{"compound": "A15 Cr3Ga", "method": "r2SCAN+D4", "unit cell volume [Å³]": 113.0, "number of atoms in the cell": 8}
{"compound": "CdMnS2", "space_group": "R3m", "method": "PET-OMat-S (machine-learned potential)", "remark": "not the ground state", "unit cell volume (hexagonal axes, 12 atoms) [Å³]": 289.0}
{"compound": "CSi7", "space_group": "P-43m", "method": "PET-OMat-S (machine-learned potential)", "unit cell volume (8 atoms) [Å³]": 140.1, "volume per atom [Å³]": 17.52}
{"compound": "Mg5CdO6", "space_group": "Amm2", "method": "DFT-PBEsol", "unit cell volume [Å³]": 284.6, "number of atoms in the cell": 24, "volume per atom [Å³]": 11.86}
{"compound": "Cr6AlSi2B6", "space_group": "Cmmm", "method": "DFT-r2SCAN", "unit cell volume (30 atoms) [Å³]": 267.9}
{"compound": "SScSe2", "space_group": "Cmcm", "method": "r2SCAN+rVV10", "unit cell volume (16 atoms) [Å³]": 321.0, "volume per atom [Å³]": 20.06}
{"compound": "BaSrPdAg", "space_group": "Amm2", "method": "OFR2", "unit cell volume [Å³]": 241.8, "number of atoms in the cell": 8}
{"compound": "Fe4ScTi", "space_group": "F-43m", "method": "DFT-r2SCAN", "remark": "doubtful", "unit cell volume (24 atoms) [Å³]": 335.5, "volume per atom [Å³]": 13.98}